DFT results

## cubic Hg₄S₃Se (#215)
PBE results
mean atomic volume: 28 A^3/atom

## tetragonal AlRh₄Tm (#139), element: Al
r2SCAN, with a core hole results
average Al 2p3/2 binding energy (core-hole method): 71.90 eV
maximum Al 2p3/2 BE difference between sites: 0.00 eV

## Na2MoPdAs2 (P21/m)
r2SCAN results
formation enthalpy: -0.5 eV per atom

## trigonal CHf₂P (#164)
PBE results
lowest zone-centre optic mode frequency (negative when imaginary): 126.4 cm-1

## CsNi2F6 (Imma)
r2SCAN+U results
net magnetic moment μ: 0.6 μB per atom

## kesterite-type copper manganese tin selenide
HSE06 results
calculated direct gap Eg^dir: 0.95 eV
expt.: band gap 0.88 eV (kesterite, direct)

## monoclinic BrCs₂F₅Pb (#8)
HSE06 results
calculated direct gap Eg^dir: 3.97 eV

## orthorhombic Cl₆CrCs₂In (#65)
r2SCAN+U results
mean atomic volume: 30 A^3/atom